First-principles data

r²SCAN gives PdRhTi4 (space group P4/mmm) a unit cell volume (Z = 1) of 93.42 Å³.